Calculated properties

Ac2MgZrTe6 [P21/c], (010) surface, slab: large by r2SCAN+rVV10 => adsorption energy of CO by the try's functional -0.87 eV